First-principles data

At the r²SCAN+rVV10 level, PuSbI₆ in C2 shows a depth of the monolayer valence band maximum below the vacuum level of 5.93 eV, an electron affinity (EA) of a single layer of 4.88 eV, a net magnetisation M of the isolated layer of 5 μB per formula unit, an out-of-plane distance between a layer's outermost nuclei of 3.54 Å, a layer-to-layer distance in the crystal of 6.94 Å and a minimum interlayer atom–atom distance of 4.20 Å.